At the PBEsol level, the Au_Pd defect in hexagonal BaPd₃Ga₂ (space group P6/mmm, hexagonal) (1/18 substitution) shows a DOS near E_F (about ±0.4 eV) of 0.362 states/eV per atom.
At the HSE03 level, a neutral Mo vacancy in W3Mo (space group C2/m) (32-atom cell) shows a DOS near E_F (about ±0.4 eV) of 0.414 states/eV per atom.